DFT results

* cesium cerium fluoride Cs4CeF7 [C2/m, No. 12]: r2SCAN+U width of the fully spin-polarized energy window below the VBM 3.50 eV, conduction band edge splitting ΔE<sub>c</sub> between spin channels 0.01 eV
* rhombohedral BiCr<sub>3</sub>(BO<sub>3</sub>)<sub>4</sub> [R32, No. 155]: r2SCAN+U width of the fully spin-polarized energy window below the VBM 0.82 eV, conduction band edge splitting ΔE<sub>c</sub> between spin channels 0.50 eV
* monoclinic RbPb<sub>2</sub>NpI<sub>8</sub> [P2/m, No. 10]: r2SCAN+U width of the fully spin-polarized energy window below the VBM 0.35 eV, conduction band edge splitting ΔE<sub>c</sub> between spin channels 0.11 eV
* monoclinic ZnVF<sub>6</sub> [C2/m, No. 12]: r2SCAN+U width of the fully spin-polarized energy window below the VBM 1.93 eV, conduction band edge splitting ΔE<sub>c</sub> between spin channels 0.73 eV
* monoclinic Lu<sub>5</sub>Tc<sub>2</sub>O<sub>12</sub> [C2/m, No. 12]: r²SCAN width of the fully spin-polarized energy window below the VBM 0.07 eV, conduction band edge splitting ΔE<sub>c</sub> between spin channels 0.45 eV
* Cs2NaTiF6 [C2/m]: r2SCAN+U width of the fully spin-polarized energy window below the VBM 4.59 eV, conduction band edge splitting ΔE<sub>c</sub> between spin channels 0.65 eV
* monoclinic Cs<sub>2</sub>U<sub>2</sub>PuTe<sub>6</sub> [C2/m, No. 12]: r2SCAN+rVV10 width of the fully spin-polarized energy window below the VBM 0.97 eV, conduction band edge splitting ΔE<sub>c</sub> between spin channels 1.22 eV
* RhNpO4 [I41md]: r2SCAN+U width of the fully spin-polarized energy window below the VBM 0.00 eV, conduction band edge splitting ΔE<sub>c</sub> between spin channels 0.50 eV